Simulation summary

In3AsSb2 [P-3m1]
functional: SevenNet-0 (machine-learned potential)
unit-cell volume: 162.2 Å³
number of formula units Z: 1

Ta₂SbS₄ [R3m, rhombohedral]
functional: DFT-r2SCAN
cell volume (hexagonal axes, 21 atoms): 430.3 Å³
volume per atom: 20.49 Å³

HfSn₃S₅Se₃ [Pm, monoclinic]
functional: optB88-vdW
volume of the conventional unit cell (12 atoms): 296.4 Å³

YIn₂ScN₄ [Pm, monoclinic]
functional: DFT-HSE06
unit cell volume: 125.6 Å³
number of atoms in the cell: 8

Li4MoO5 [P-1]
functional: r2SCAN+U
volume of the conventional unit cell: 175.8 Å³
number of atoms in the cell: 20

Ir₂Ga₂Ge [P4̄c2, tetragonal]
functional: DFT-r2SCAN
volume of the unit cell (20 atoms): 311.6 Å³
volume per atom: 15.58 Å³

LiGeNbO5 [Pnma]
functional: DFT-r2SCAN
unit cell volume: 392.3 Å³
number of formula units Z: 4
volume per atom: 12.26 Å³

Ba₄Mg₃Cu [P4/mmm, tetragonal]
functional: r2SCAN+SOC
cell volume (8 atoms): 309.9 Å³

Y2Rh2In [Immm]
functional: DFT-r2SCAN
unit cell volume (10 atoms): 212.6 Å³

Fe₇Ni [I4/mmm, tetragonal]
functional: DFT-PBEsol
volume of the conventional unit cell: 176.1 Å³
number of atoms in the cell: 16

Ti₄AlGeC₂ [P6̄m2, hexagonal]
functional: DFT-PBEsol
unit cell volume: 106.5 Å³
number of atoms in the cell: 8

Nb₂VS₄ [Pmmn, orthorhombic]
functional: r2SCAN+rVV10
unit cell volume: 478.2 Å³
number of atoms in the cell: 28